Calculations on Al2As8Ga3In3 (R3m) with r2SCAN meta-GGA yield a lowest optical phonon at the zone centre (negative if imaginary) of 27.35 cm⁻¹, a mean lattice thermal conductivity at 300 K of 15.81 W/(m K), a lattice thermal conductivity across the c axis at 300 K of 18.96 W/(m K), a lattice thermal conductivity along the c axis at 300 K of 9.516 W/(m K) and a mean lattice thermal conductivity at 300 K with a single isotope of each element of 15.92 W/(m K).
With r²SCAN+rVV10 shifted to the HSE06 gap, we obtain for C10H14MgN4O8 (P-1) a refractive index at 589 nm (at 39° from b) of 1.47, a refractive index at 589 nm (at 53° from b) of 1.80 and a refractive index at 589 nm (at 36° from c) of 1.83.
Calculations on Fe2SnY6 (Immm) with r2SCAN meta-GGA yield a computed band gap with spin-orbit coupling of 0.00 eV.
With GGA-PBEsol, we obtain for CsSbSr (P4/nmm) a static dielectric constant of 12.7.
With r²SCANh, we obtain for euclase (AlBeHO5Si) an isotropic shear modulus of 103 GPa, an isotropic Young's modulus of 254 GPa, an isotropic Poisson's ratio of 0.237, an elastic constant C11 of 302 GPa, an elastic constant C12 of 88.0 GPa and an elastic constant C13 of 106 GPa.
Calculations on Al2Ru3Sc2 (C2/m) with r2SCAN meta-GGA yield a quadrupole coupling size (Al) of 4.30 MHz and a highest NQR line (Al) of 1.28 MHz.
With HSE06 hybrid DFT, we obtain for BaO3Pd (P63/mmc) a computed band gap of 3.15 eV.
Calculations on Sr2PtGe (P21/m) with r2SCAN meta-GGA yield a unscreened plasma energy of free electrons of 1.99 eV, a least unscreened plasma energy over polarisations of 0.86 eV, a lowest plasmon of 11.16 eV, a sunlight absorbed by an opaque piece of 56 %, a daylight through a 10 nm film of 46 % and a width of hyperbolic range of 0.00 eV.